Calculated properties

| compound | space group | case | theory | result |
|---|---|---|---|---|
| altaite (lead monotelluride) | - | +3.6% axial strain in the [111] direction | DFT-LDA | energy relative to the unstrained cell 5.592 meV/atom; uniaxial stress, positive in tension 1.578 GPa |
| ordered Mg$_{0.4}$Zn$_{0.6}$S$_{0.2}$Se$_{0.8}$ | No. 160 | (10$\bar{1}$0) in-plane biaxial strain of +1.6% | PET-OMat-S (machine-learned potential) | energy relative to the unstrained cell 3.556 meV/atom; mean in-plane stress, positive in tension 1.454 GPa |
| ordered Sn$_{0.5}$Ge$_{0.5}$O$_{2}$ | No. 119 | (001) in-plane biaxial strain of +1% | r2SCAN meta-GGA | energy relative to the unstrained cell 1.780 meV/atom; mean in-plane stress, positive in tension 2.651 GPa |
| Mg$_{3}$Y$_{4}$Ga | No. 123 | (001) in-plane biaxial strain of +4.5% | PET-OMat-S (machine-learned potential) | energy relative to the unstrained cell 16.88 meV/atom; mean in-plane stress, positive in tension 2.415 GPa |